Computed values

| Compound | Symmetry | Method | Phonon energy at 50% accumulation of the 77 K electrical resistivity [meV] |
|---|---|---|---|
| CaAu₂Si₂ (calcium gold silicide) | I4/mmm | r²SCAN | 7.3 |
| Ba2Ru2As2N | C2/m | r²SCAN | 13 |
| L12 ZrRh₃ | Pm3̄m | r²SCAN | 18 |
| intermetallic NdNiSn | Pnma | r²SCAN | 10 |
| L10 PtZn | - | PBEsol + SOC | 11 |
| intermetallic Sc₃PtGa₅ | P6̄2m | r²SCAN | 17 |
| Sr₂PdAuAs₂ (strontium palladium gold arsenide) | P6̄m2 | PBEsol + SOC | 10 |
| intermetallic TbPtIn | P6̄2m | r²SCAN | 10 |
| cubic Laves phase NaAu₂ | - | r²SCAN | 6.8 |
| CrB-type niobium monoboride | Cmcm | r²SCAN | 27 |
| LiBaGe2 | Pnma | r²SCAN | 12 |
| YPd₂Si (yttrium palladium silicide) | Pnma | r²SCAN | 11 |
| Nb₂Ge (niobium germanide) | I4/mcm | r²SCAN | 14 |
| TaMo3 | Immm | r²SCAN | 21 |
| intermetallic MgIn | P4/mmm | r²SCAN | 9.2 |
| intermetallic ErGa₆ | P4/nbm | r²SCAN | 7.3 |
| Ca2IrAl3 | P63/mmc | r²SCAN | 18 |
| intermetallic CaMg₂Au | Cmcm | PBEsol + SOC | 8.5 |